At the r2SCAN level, Zr2NiPt (space group Amm2) shows an ε_1 at 633 nm of 0.81 and an imaginary relative permittivity (2nk) at 633 nm of 19.
At the r2SCAN level, Al2 La1 Rh2 (space group I4/mmm) shows an ε_1 at 633 nm of -3.6 and an imaginary relative permittivity (2nk) at 633 nm of 18.
According to r2SCAN, BaAgIn2 (space group Cmcm) has an ε_1 at 633 nm of 1.3 and an imaginary relative permittivity (2nk) at 633 nm of 18.
According to r2SCAN, Ru1 Sn2 (space group I4/mcm) has an ε_1 at 633 nm of 1.8 and an imaginary relative permittivity (2nk) at 633 nm of 8.4.
At the r2SCAN level, CeIrSi (space group P213) shows an ε_1 at 633 nm of 3.8 and an imaginary relative permittivity (2nk) at 633 nm of 22.
At the r2SCAN level, As1 Ba1 O6 Pt1 (space group P312) shows an ε_1 at 633 nm of 3.7 and an imaginary relative permittivity (2nk) at 633 nm of 2.4.